Ba6Pt2TlBi [Amm2] was studied in a learned potential, harmonic, on a structure that the potential relaxed and DFT didn't, where its MLIP ratio of the top to the bottom of the first phonon gap (1 if gapless) equals 1, its vibrational zero-point energy calculated with a machine learning force field equals 12.5 meV per atom and its vibrational entropy at 298 K from a machine-learning potential equals 552 J/(mol K).

Within PET-MAD, harmonic, on a structure that the potential relaxed and DFT didn't, Cu2Se3 [P2/m, #10] is found to have a MLIP ratio of the top to the bottom of the first phonon gap (1 if gapless) of 1.06, a vibrational zero-point energy calculated with a machine learning force field of 26.4 meV per atom and a vibrational entropy at 298 K from a machine-learning potential of 191.0 J/(mol K).